Computed values

Crystal  Space group  Method  ν of the strongest IR band [1/cm]  Intensity of the strongest IR band [km/mol]  Total integrated IR intensity [km/mol]  Highest polar longitudinal optical phonon frequency [1/cm]
AgLaO2  R-3m, no. 166  DFT (r2SCAN)  268  1539  2442  614
Ga4SrO7  C2/c, no. 15  DFT (r2SCAN)  647  1045  6573  854
SnZrMnO6  P42nm, no. 102  r2SCAN+U and HSE06  437  2808  11366  765
SrZn(CO3)2  R-3  DFT (r2SCAN)  1411  6021  7484  1560
MnPt2O6  P-31m  r2SCAN and HSE06  581  4724  9468  685
ZrMnRbF7  Cmcm, no. 63  r2SCAN+U and HSE06  481  721  3008  601
Hg3S2F2  I213, no. 199  DFT (r2SCAN)  115  482  1440  331
Hf3GeO8  I-42m, no. 121  DFT (r2SCAN)  569  3727  11243  795
PtCs2H4  P42/mnm, no. 136  DFT (r2SCAN)  1652  1764  3713  1707
MnKCl3  Pnma, no. 62  r2SCAN+U and HSE06  133  126  920  284
BaCu2Te2O6Cl2  P21, no. 4  r2SCAN and HSE06  619  1165  6306  750
In2CaBa2O6  I4/mmm, no. 139  DFT (r2SCAN)  603  1791  7322  669